Calculated properties

At the r2SCAN meta-GGA level, Fe3Co4Ga [P-4m2] shows a net magnetic moment of 15.22 μB per formula unit. At the B3LYP level, MgCr2O4 [Fd-3m, no. 227] (remark: in its own antiferromagnetic order) shows a net magnetic moment of 0.00 μB/formula unit. According to r2SCAN meta-GGA, Cs4V2O7 [P63/mmc, no. 194] has a total magnetic moment of 0.00 μB per formula unit. According to r2SCAN meta-GGA, HfNi [Pnma, no. 62] has a magnetic moment of 0.00 μB/formula unit. According to r2SCAN meta-GGA, VPd6Cu [P4/mmm] has a total magnetic moment per formula unit of 0.00 μB. According to r2SCAN meta-GGA, RbGeF3 [R3c, no. 161] has a total magnetization per formula unit of 0.00 μB. According to r²SCAN+rVV10, RbScTe2 [P-3m1, no. 164] has a magnetic moment per formula unit of 0.00 μB. At the r²SCAN+SOC level, antiperovskite Fe3CuN shows a total spin moment of 7.98 μB/formula unit. At the DFT (PBE) level, L12-ordered Fe3Pt shows a net moment of 8.10 μB/formula unit. At the r2SCAN meta-GGA level, La3ZrSb2 [P-4m2] shows a magnetic moment of 0.82 μB per formula unit. At the r2SCAN meta-GGA level, Mg2ReC2 [Pnma, no. 62] shows a net moment per formula unit of 0.00 μB. According to r²SCAN+rVV10, Cd6InSb4I3 [I-4m2, no. 119] has a total magnetic moment of 0.00 μB per formula unit.